Reported measurements

Experiments find that Cr2O3 (R-3c, hexagonal axes, 30 atoms per cell, powder, 293 K) has a cell volume of 289.4 Å³.